1. ThCr2Si2-type BaRu2As2 (I4/mmm): DFT-r2SCAN volume of the unit cell (Z = 2) 214.9 Å³
2. Dy3CuSiSe7 (P63): DFT-r2SCAN volume of the unit cell 550.8 Å³, number of formula units Z 2
3. Mn2V4O13 (C2/m): r²SCAN+U volume of the conventional unit cell (38 atoms) 468.5 Å³
4. Ru7Co (Im-3m): DFT-PBEsol (remark: doubtful) unit-cell volume (Z = 2) 214.4 Å³
5. Rb4La4Ta6ReSbO28 (P1): r²SCANh volume of the conventional unit cell (44 atoms) 668.4 Å³, volume per atom 15.19 Å³
6. RbScF4 (Cmc2_1): DFT-r2SCAN unit cell volume (Z = 4) 417.1 Å³
7. rock-salt CdTe (Fm-3m): DFT-PBE volume of the conventional unit cell 230.0 Å³, number of formula units Z 4
8. Hf3GeO8 (P-43m): DFT-PBE unit-cell volume (Z = 1) 129.6 Å³, volume per atom 10.80 Å³
9. Sr4Au3Sb (I4/mmm): BEEF-vdW unit cell volume (Z = 2) 491.0 Å³
10. BaSr2CaTe4 (Cmmm): BLYP unit cell volume 643.2 Å³, number of formula units Z 2, volume per atom 40.20 Å³
11. tetragonal dimanganese boride: r²SCANh unit cell volume 114.1 Å³, number of formula units Z 4
12. CaCuGa (C2/m): DFT-r2SCAN volume of the unit cell 234.4 Å³, number of formula units Z 4